Simulation summary

compound, space group, case, functional, remark, result
La-Zr-Ti-Ir compound LaZrTiIr₂, "I4̄m2, tetragonal", -, r2SCAN, -, minimum titanium–iridium bond distance d_min 2.63 Å; minimum zirconium–iridium bond distance d_min 2.63 Å; minimum lanthanum–iridium bond distance d_min 3.40 Å
Pd(111) bonded to YVO₄(100), -, -, r2SCAN+rVV10, this method failed a lab check: a work of adhesion's change between two substrates, "work of separation W_sep 0.89 J/m2; effective work of adhesion min(W_sep, 2γ_metal) 0.89 J/m2; Young–Dupré contact angle 122 degrees"
antiperovskite Mn₃PdN, "Pm3̄m, cubic", -, r2SCAN, -, wavelength of the reflectance dip 480 nm; reflectance at the dip 40 %
Ba-Sr-Mg-Bi compound BaSrMgBi₂, "Cmc2₁, orthorhombic", at 600 K, r2SCAN+rVV10, -, median mean free path of heat-carrying phonons 10 nm; median heat-carrier speed 1.4 km s⁻¹; median lifetime of heat-carrying phonons 7.1 ps
Gd-Mg-Au-In compound Gd₃Mg₂Au₃In, "Amm2, orthorhombic", -, r2SCAN, -, maximum ρλ over the transport axes 41.5 ×10⁻¹⁶ Ω m²
Pd-Pt compound Pd₈Pt, "I4/mmm, tetragonal", -, r2SCAN, -, incompressibility 193 GPa
Sc-Ni-Al compound Sc₃Ni₂Al₇, "R3̄m, rhombohedral", -, r2SCAN, -, maximum ρλ over the transport axes 27.3 ×10⁻¹⁶ Ω m²
hexagonal hafnium diboride, -, mobile holes (h⁺), HSE06 with spin–orbit coupling, -, 300 K Seebeck coefficient when doped to 1e+18 carriers per cubic centimeter -10 μV K⁻¹; 300 K Seebeck coefficient when doped to 1e+19 carriers per cubic centimeter -10 μV K⁻¹; 300 K Seebeck coefficient when doped to 1e+20 carriers per cubic centimeter -10 μV K⁻¹; 300 K Seebeck coefficient when doped to 1e+21 carriers per cubic centimeter -13 μV K⁻¹
Ba4OF6, P63mc, -, r2SCAN, -, incompressibility 45 GPa
Ir4Si5, P21/m, -, r2SCAN, -, elastic constant C46 6.5 GPa
potassium silver mercury fluoride K₃AgHg₂F₉, "P3̄m1, trigonal", -, r2SCAN, -, density of states at the Fermi energy including spin-orbit interaction 0.13 per eV per atom
Ti-Fe-Co compound Ti₄FeCo₅, "P4/mmm, tetragonal", -, r2SCAN, -, net magnetic moment μ 0.84 Bohr magnetons per atom
W-Ni compound WNi₂, "Immm, orthorhombic", on the lattice of WPt2, PBEsol, -, average distance from each atom to its closest neighbor 2.722 Å; average distance from the Ni site to its 12 nearest neighbors 2.769 Å
calcium gallium phosphide Ca₃Ga₂P₄, "Pnnm, orthorhombic", -, r2SCAN, -, static dielectric constant κ 16.4
CdGaAlSSe₃, "P1, triclinic", -, PBEsol, -, lowest optical phonon frequency at Γ (imaginary shown as negative) 64.36 cm⁻¹; ⟨ε∞⟩ 6.673; n∞ (orientational average) 2.583
Pd-Zr-Ga compound Pd₂ZrGa, "Fm3̄m, cubic", -, HSEsol, -, heat of formation -0.89 eV/atom
BiCu₂O₂(AsO₄), "Pnma, orthorhombic", -, r2SCAN, -, energy above the convex hull 18 meV/atom; atomization energy per atom 4.15 eV/atom; crystallographic density Dx 6.78 g/cm³; E_form (SOC) -1.101 eV/atom
Lu₂Co₂O₃Se₂, "I4/mmm, tetragonal", -, PET-OMat-S (machine-learned potential), not the ground state, incompressibility 89 GPa
kesterite-type CZTSe, -, -, r2SCAN, -, vibrational Helmholtz energy A_vib at 50 K 25 meV/atom; vibrational Helmholtz energy A_vib at 100 K 20 meV/atom; vibrational Helmholtz energy A_vib at 200 K -3 meV/atom; vibrational Helmholtz energy A_vib at 298 K -38 meV/atom; vibrational Helmholtz energy A_vib at 600 K -187 meV/atom; vibrational Helmholtz energy A_vib at 1000 K -445 meV/atom
inverse spinel magnesium gallate, "Imma, orthorhombic", -, r2SCAN, -, minimum gallium–oxygen bond distance d_min 1.86 Å; minimum magnesium–oxygen bond distance d_min 2.04 Å
strontium zirconium nitride SrZrN₂, "R3̄m, rhombohedral", -, r2SCAN, -, bulk/shear modulus ratio 1.39; speed of sound (longitudinal) 7.35 km s⁻¹; sound velocity vT (shear mode) 4.45 km s⁻¹; average sound speed v_avg 4.92 km s⁻¹; Debye temperature TD 600 K; minimum lattice thermal conductivity κ_min 1.5 W/m·K
zirconium platinum silicide ZrPtSi, "Pnma, orthorhombic", (013)-oriented surface, PBEsol, -, surface energy σ 2.28 J/m2
vanadium iron phosphide VFeP, "P6₃/mmc, hexagonal", -, PET-OMat-S (machine-learned potential), -, volume 11.3 Å^3/atom
Ag-Zn-Ga compound Ag₃Zn₃Ga₂, "C2/m, monoclinic", -, r2SCAN, -, mean Ag Bader volume 18.2 Å³; mean Zn Bader volume 13.7 Å³; mean Ga Bader volume 16.7 Å³
barium oxide Ba₄O₃, "R3̄m, rhombohedral", at 1 GPa, r2SCAN, -, calculated E_gap 0.00 eV
yttrium scandium indium nitride Y₂ScInN₄, "P4mm, tetragonal", -, PBEsol, -, lowest optical phonon frequency at Γ (imaginary shown as negative) 53.74 cm⁻¹
Li₂GeAs₂, "P2₁/c, monoclinic", -, HSE06, -, calculated lowest direct bandgap 1.32 eV; calculated band gap with SOC 1.25 eV
stibioclaudetite (SbAsO₃), -, oxygen self-interstitial, HSE06, further charges may be stable, (+2/0) level relative to the valence band maximum 0.60 eV; (+2/0) level's depth below the conduction band minimum 3.89 eV; (0/-2) level relative to the valence band maximum 2.92 eV; (0/-2) level's depth below the conduction band minimum 1.58 eV
Be4Te3Se, P-4m2, holes, HSE06 with spin–orbit coupling, -, peak relaxation-time-normalized power factor at 300 K with S at least 100 μV K⁻¹ in absolute value 4.9 ×10¹⁰ W/(m K² s)
Fe-Ni-Cu compound Fe₂Ni₂Cu, "C2/m, monoclinic", -, r2SCAN, -, modulus of rigidity (G) 67.1 GPa; Young's modulus 180 GPa; Poisson's ratio 0.34; crystallographic density Dx 8.61 g/cm³; modulus of hydrostatic compression 185 GPa; universal anisotropy factor AU 3.4
lanthanum protactinium plutonium nitride La₂PaPuN₆, "P2₁/c, monoclinic", -, r2SCAN shifted to the HSE06 gap, -, "calculated absorption onset relative to the band gap 0.28 eV; photon energy at which the direct absorption coefficient reaches 10 μm⁻¹ 2.39 eV; linear absorption coefficient (direct transitions, 589 nm) 0.41 per μm; η_max of an ideal 0.5 μm thick solar cell (direct transitions only) 17.3 %"
BaFe₂IrO₆(O₂), "P1̄, triclinic", "(11̄0)-oriented surface, O termination above O", r2SCAN, -, vertical relaxation of surface oxygen (negative towards the centre of the slab) 0.15 Å